Computed values

r2SCAN+U run on monoclinic Sr₃LaCr₂Mo₂O₁₂ (space group No. 6) finished: formation energy from the elements = -2.81 eV atom⁻¹
r2SCAN+SOC run on monoclinic C₆H₈Cl₂N₄ (space group No. 15) finished: valence-band spin splitting = 0.00 meV, k-linear spin-splitting coefficient of the valence band = 0.00 eV Å, spin-splitting energy ΔE (CB) = 0.00 meV, spin-splitting parameter α of the conduction band = 0.00 eV Å